Simulation summary

crystal & space group & system & experimental value & functional & result \\
\hline
Hf$_3$SiO$_8$ & P$\bar{4}$3m & at 600 K & - & DFT (r2SCAN) & lattice contribution to the thermal conductivity 3.4 W/m·K; lattice thermal conductivity without isotope scattering 3.4 W/m·K; κ$_{lat}$ (grain size 100 nm) 2.9 W/m·K; lattice thermal diffusivity (D$_{lat}$) 0.95 mm²/s; ρc_v 3.59 MJ/(m³ K); anharmonic phonon line width in % of frequency (heat-capacity-weighted average) 4.0 \\
Na$_2$HgO$_2$ & I4/mmm & at 600 K & - & DFT (r2SCAN) & lattice contribution to the thermal conductivity 2.8 W/m·K; lattice thermal conductivity without isotope scattering 2.8 W/m·K; κ$_{lat}$ (grain size 100 nm) 2.3 W/m·K; lattice thermal diffusivity (D$_{lat}$) 1.1 mm²/s; ρc_v 2.61 MJ/(m³ K); anharmonic phonon line width in % of frequency (heat-capacity-weighted average) 7.5 \\
BaZnCl$_4$ & Pnna & at 300 K & - & r2SCAN+rVV10 & lattice contribution to the thermal conductivity 0.61 W/m·K; lattice thermal conductivity without isotope scattering 0.62 W/m·K; κ$_{lat}$ (grain size 100 nm) 0.54 W/m·K; lattice thermal diffusivity (D$_{lat}$) 0.43 mm²/s; ρc_v 1.41 MJ/(m³ K); anharmonic phonon line width in % of frequency (heat-capacity-weighted average) 5.7 \\
Ba6Te2Se3S & C2/m & at 300 K & - & r2SCAN+rVV10 & lattice contribution to the thermal conductivity 3.0 W/m·K; lattice thermal conductivity without isotope scattering 3.0 W/m·K; κ$_{lat}$ (grain size 100 nm) 2.0 W/m·K; lattice thermal diffusivity (D$_{lat}$) 2.8 mm²/s; ρc_v 1.07 MJ/(m³ K); anharmonic phonon line width in % of frequency (heat-capacity-weighted average) 2.0 \\
Cu$_3$PSe$_2$S$_2$ & Pmn2$_1$ & at 300 K & - & DFT (r2SCAN) & a-axis phonon thermal conductivity κ$_{ph}$ 2.7 W/m·K; lattice thermal conductivity κ$_l$ in the b direction 2.2 W/m·K; LTC along the c-axis 3.0 W/m·K \\
SrYCuS$_3$ & Pnma & at 600 K & - & DFT (r2SCAN) & lattice contribution to the thermal conductivity 1.2 W/m·K; lattice thermal conductivity without isotope scattering 1.2 W/m·K; κ$_{lat}$ (grain size 100 nm) 1.1 W/m·K; lattice thermal diffusivity (D$_{lat}$) 0.66 mm²/s; ρc_v 1.86 MJ/(m³ K); anharmonic phonon line width in % of frequency (heat-capacity-weighted average) 4.7 \\
PbSnS$_3$ & Pnma & at 300 K & - & r2SCAN+rVV10 & a-axis phonon thermal conductivity κ$_{ph}$ 0.95 W/m·K; lattice thermal conductivity κ$_l$ in the b direction 3.3 W/m·K; LTC along the c-axis 0.97 W/m·K \\
SrMgBiF & P4/nmm & at 300 K & - & r2SCAN+rVV10 & a-axis phonon thermal conductivity κ$_{ph}$ 3.2 W/m·K; lattice thermal conductivity κ$_l$ in the b direction 3.2 W/m·K; LTC along the c-axis 2.0 W/m·K \\
AlVO$_4$ (aluminium vanadate) & C2/m & at 300 K & - & DFT (r2SCAN) & a-axis phonon thermal conductivity κ$_{ph}$ 14 W/m·K; lattice thermal conductivity κ$_l$ in the b direction 20 W/m·K; LTC along the c-axis 11 W/m·K \\
Dy$_3$NiGaSe$_7$ & P6$_3$ & at 300 K & - & DFT (r2SCAN) & a-axis phonon thermal conductivity κ$_{ph}$ 0.82 W/m·K; lattice thermal conductivity κ$_l$ in the b direction 0.82 W/m·K; LTC along the c-axis 1.4 W/m·K \\
ScPSe$_2$S$_2$ & P$\bar{1}$ & at 300 K & - & r2SCAN+rVV10 & lattice contribution to the thermal conductivity 2.2 W/m·K; lattice thermal conductivity without isotope scattering 2.3 W/m·K; κ$_{lat}$ (grain size 100 nm) 1.6 W/m·K; lattice thermal diffusivity (D$_{lat}$) 1.5 mm²/s; ρc_v 1.54 MJ/(m³ K); anharmonic phonon line width in % of frequency (heat-capacity-weighted average) 2.0 \\
Ca$_5$SnSe$_6$ & C2/m & at 300 K & - & r2SCAN+rVV10 & lattice contribution to the thermal conductivity 4.5 W/m·K; lattice thermal conductivity without isotope scattering 4.6 W/m·K; κ$_{lat}$ (grain size 100 nm) 2.9 W/m·K; lattice thermal diffusivity (D$_{lat}$) 3.0 mm²/s; ρc_v 1.52 MJ/(m³ K); anharmonic phonon line width in % of frequency (heat-capacity-weighted average) 1.4 \\
Ca$_3$Mg$_2$Cu$_2$P$_4$ & P$\bar{3}$m1 & at 600 K & - & DFT (r2SCAN) & lattice contribution to the thermal conductivity 2.7 W/m·K; lattice thermal conductivity without isotope scattering 2.7 W/m·K; κ$_{lat}$ (grain size 100 nm) 2.2 W/m·K; lattice thermal diffusivity (D$_{lat}$) 1.3 mm²/s; ρc_v 2.05 MJ/(m³ K); anharmonic phonon line width in % of frequency (heat-capacity-weighted average) 3.0 \\
RbAuBr$_4$ (rubidium tetrabromoaurate) & P2$_1$/c & at 300 K & - & r2SCAN+rVV10 & a-axis phonon thermal conductivity κ$_{ph}$ 0.26 W/m·K; lattice thermal conductivity κ$_l$ in the b direction 0.31 W/m·K; LTC along the c-axis 0.31 W/m·K \\
Sr$_3$SeO$_6$ & P2$_1$/c & at 300 K & - & DFT (r2SCAN) & lattice contribution to the thermal conductivity 1.7 W/m·K; lattice thermal conductivity without isotope scattering 1.7 W/m·K; κ$_{lat}$ (grain size 100 nm) 1.5 W/m·K; lattice thermal diffusivity (D$_{lat}$) 0.72 mm²/s; ρc_v 2.37 MJ/(m³ K); anharmonic phonon line width in % of frequency (heat-capacity-weighted average) 3.6 \\
B3 beryllium selenide & - & at 300 K & - & DFT (r2SCAN) & lattice contribution to the thermal conductivity 100 W/m·K; lattice thermal conductivity without isotope scattering 240 W/m·K; κ$_{lat}$ (grain size 100 nm) 37 W/m·K; lattice thermal diffusivity (D$_{lat}$) 52 mm²/s; ρc_v 1.91 MJ/(m³ K); anharmonic phonon line width in % of frequency (heat-capacity-weighted average) 0.20 \\
ordered ZnTe$_{0.5}$Se$_{0.5}$ & Cm & at 600 K & - & r2SCAN+rVV10 & lattice contribution to the thermal conductivity 4.7 W/m·K; lattice thermal conductivity without isotope scattering 4.8 W/m·K; κ$_{lat}$ (grain size 100 nm) 2.9 W/m·K; lattice thermal diffusivity (D$_{lat}$) 2.9 mm²/s; ρc_v 1.63 MJ/(m³ K); anharmonic phonon line width in % of frequency (heat-capacity-weighted average) 2.8 \\
Ruddlesden–Popper Ca$_3$Mn$_2$O$_7$ & Cmc2$_1$ & at 300 K & - & r2SCAN+U & a-axis phonon thermal conductivity κ$_{ph}$ 4.3 W/m·K; lattice thermal conductivity κ$_l$ in the b direction 4.7 W/m·K; LTC along the c-axis 5.0 W/m·K \\
Sn2WO5 & P21/c & at 300 K & - & r2SCAN+rVV10 & a-axis phonon thermal conductivity κ$_{ph}$ 1.3 W/m·K; lattice thermal conductivity κ$_l$ in the b direction 0.56 W/m·K; LTC along the c-axis 1.8 W/m·K \\
Ga$_2$Te$_2$S & Cc & at 300 K & - & r2SCAN+rVV10 & lattice contribution to the thermal conductivity 2.1 W/m·K; lattice thermal conductivity without isotope scattering 2.2 W/m·K; κ$_{lat}$ (grain size 100 nm) 1.3 W/m·K; lattice thermal diffusivity (D$_{lat}$) 1.6 mm²/s; ρc_v 1.36 MJ/(m³ K); anharmonic phonon line width in % of frequency (heat-capacity-weighted average) 1.7 \\
CoAl$_3$O$_6$ & R3 & at 300 K & - & r2SCAN+U & lattice contribution to the thermal conductivity 36 W/m·K; lattice thermal conductivity without isotope scattering 36 W/m·K; κ$_{lat}$ (grain size 100 nm) 19 W/m·K; lattice thermal diffusivity (D$_{lat}$) 12 mm²/s; ρc_v 3.10 MJ/(m³ K); anharmonic phonon line width in % of frequency (heat-capacity-weighted average) 0.57 \\
CaIn$_2$Se$_4$ & Cccm & at 300 K & - & r2SCAN+rVV10 & lattice contribution to the thermal conductivity 1.2 W/m·K; lattice thermal conductivity without isotope scattering 1.3 W/m·K; κ$_{lat}$ (grain size 100 nm) 0.99 W/m·K; lattice thermal diffusivity (D$_{lat}$) 0.86 mm²/s; ρc_v 1.46 MJ/(m³ K); anharmonic phonon line width in % of frequency (heat-capacity-weighted average) 3.4 \\
Ca$_2$MgMoO$_6$ & P2$_1$/c & at 600 K & - & DFT (r2SCAN) & a-axis phonon thermal conductivity κ$_{ph}$ 2.7 W/m·K; lattice thermal conductivity κ$_l$ in the b direction 2.6 W/m·K; LTC along the c-axis 2.9 W/m·K \\
rock-salt SrO & Fm-3m & at 300 K & thermal conductivity 10 W/(m K) (ceramic, 298 K) & DFT (r2SCAN) & lattice contribution to the thermal conductivity 13 W/m·K; lattice thermal conductivity without isotope scattering 13 W/m·K; κ$_{lat}$ (grain size 100 nm) 6.5 W/m·K; lattice thermal diffusivity (D$_{lat}$) 6.1 mm²/s; ρc_v 2.17 MJ/(m³ K); anharmonic phonon line width in % of frequency (heat-capacity-weighted average) 2.9 \\
RbYTe2 & P63/mmc & at 600 K & - & r2SCAN+rVV10 & lattice contribution to the thermal conductivity 1.3 W/m·K; lattice thermal conductivity without isotope scattering 1.3 W/m·K; κ$_{lat}$ (grain size 100 nm) 1.1 W/m·K; lattice thermal diffusivity (D$_{lat}$) 1.2 mm²/s; ρc_v 1.12 MJ/(m³ K); anharmonic phonon line width in % of frequency (heat-capacity-weighted average) 3.3 \\
Ag$_2$In$_2$GeO$_6$ & C2/m & at 600 K & - & DFT (r2SCAN) & a-axis phonon thermal conductivity κ$_{ph}$ 4.0 W/m·K; lattice thermal conductivity κ$_l$ in the b direction 3.5 W/m·K; LTC along the c-axis 5.7 W/m·K \\
ordered Mg$_{0.5}$Zn$_{0.5}$O & I$\bar{4}$2d & at 600 K & - & DFT (r2SCAN) & a-axis phonon thermal conductivity κ$_{ph}$ 13 W/m·K; lattice thermal conductivity κ$_l$ in the b direction 13 W/m·K; LTC along the c-axis 14 W/m·K \\
CsRbCa2Bi2 & P4mm & at 300 K & - & r2SCAN+rVV10 & lattice contribution to the thermal conductivity 1.4 W/m·K; lattice thermal conductivity without isotope scattering 1.4 W/m·K; κ$_{lat}$ (grain size 100 nm) 1.1 W/m·K; lattice thermal diffusivity (D$_{lat}$) 1.5 mm²/s; ρc_v 0.94 MJ/(m³ K); anharmonic phonon line width in % of frequency (heat-capacity-weighted average) 1.9 \\
ilmenite NiTiO3 & R-3 & at 300 K & - & r2SCAN+U & a-axis phonon thermal conductivity κ$_{ph}$ 12 W/m·K; lattice thermal conductivity κ$_l$ in the b direction 12 W/m·K; LTC along the c-axis 13 W/m·K \\
CaTi2O4-type magnesium chromite & - & at 600 K & - & r2SCAN+U & lattice contribution to the thermal conductivity 5.5 W/m·K; lattice thermal conductivity without isotope scattering 5.6 W/m·K; κ$_{lat}$ (grain size 100 nm) 4.5 W/m·K; lattice thermal diffusivity (D$_{lat}$) 1.4 mm²/s; ρc_v 4.05 MJ/(m³ K); anharmonic phonon line width in % of frequency (heat-capacity-weighted average) 4.7 \\
CoMnSeO$_6$ & C2/c & at 600 K & - & r2SCAN+U & a-axis phonon thermal conductivity κ$_{ph}$ 9.7 W/m·K; lattice thermal conductivity κ$_l$ in the b direction 11 W/m·K; LTC along the c-axis 5.3 W/m·K \\
ZnSiF$_6$ (zinc fluorosilicate) & R$\bar{3}$ & at 600 K & - & DFT (r2SCAN) & lattice contribution to the thermal conductivity 2.6 W/m·K; lattice thermal conductivity without isotope scattering 2.6 W/m·K; κ$_{lat}$ (grain size 100 nm) 2.3 W/m·K; lattice thermal diffusivity (D$_{lat}$) 0.75 mm²/s; ρc_v 3.46 MJ/(m³ K); anharmonic phonon line width in % of frequency (heat-capacity-weighted average) 6.0 \\